Computed values

Formula & Symmetry & System & Method & Remark & Result \\
\hline
Nb4AlSiC2 & P-6m2 & - & PBEsol & without LO-TO splitting & maximum zone-center phonon frequency (no LO-TO splitting) 635 cm-1 \\
CdZnSe2 & P3m1 & Cd-on-Zn antisite, in the growth limit that most favours this defect & r2SCAN+rVV10 with HSE06 band edges & Its formation energy is below zero at every Fermi level, so either the crystal takes up this defect in bulk, or a competing phase that would limit it isn't listed & formation energy at the VBM for charge state 0 -0.11 eV \\
HoPdSn & Pnma & - & r2SCAN & - & ωp (E ∥ a) 3.7 eV; ħω_p,b 4.3 eV; c-axis plasma frequency 3.6 eV \\
VPd6Zn & P4/mmm & - & r2SCAN & - & magnitude of CQ(Zn) 2.03 MHz; highest NQR transition frequency for Zn 0.609 MHz \\
Y2Pd3Pt3 & Pmmm & - & r2SCAN & - & plasma energy ħω_p 4.76 eV; root mean square (RMS) electron velocity on the Fermi surface 5.19 ×10⁵ m/s; resistivity–mean free path product (ρλ) 12.9 ×10⁻¹⁶ Ω m²; lowest Drude plasma frequency 4.42 eV; maximum plasma energy ħω_p 4.99 eV; resistivity–mean free path product along the best axis 11.2 ×10⁻¹⁶ Ω m² \\
Ba2RhPt3Sn4 & P-4m2 & - & r2SCAN & - & ⟨q_Bader⟩(Ba) 1.31 e; ⟨q_Bader⟩(Rh) -0.71 e; ⟨q_Bader⟩(Pt) -1.26 e; ⟨q_Bader⟩(Sn) 0.47 e \\
Sc3HfTi2P6 & C2/m & - & PBEsol & - & electronic DOS in a window of about ±0.4 eV centered on the Fermi energy 0.424 states/eV per atom \\
α-FeSi2/AlGaN2(000-1) stack & - & - & r2SCAN with HSE06 band edges & this method failed its lab check & Schottky barrier height for electrons -0.33 eV; Schottky barrier height for holes 4.51 eV \\
GaGe2Bi & I-42d & - & r2SCAN+rVV10 & - & EFG Vzz (Ga) -1.21 ×10²¹ V/m²; EFG asymmetry (Ga) 0.00; magnitude of CQ(Ga) 4.99 MHz; highest NQR transition frequency for Ga 2.50 MHz; EFG Vzz (Ge) -15.1 ×10²¹ V/m²; EFG asymmetry (Ge) 0.54 \\
BaIn2 & Fd-3m & - & PBEsol+D3(BJ) & - & volume per atom 27.7 Å3/atom \\
Ag4Cl6F & C2 & - & r2SCAN+rVV10 & - & volume per atom 23.3 Å3/atom \\
FeP4O11 & P-1 & - & r2SCAN+U & - & C45 2.0 GPa; C46 -1.4 GPa; C56 0.1 GPa \\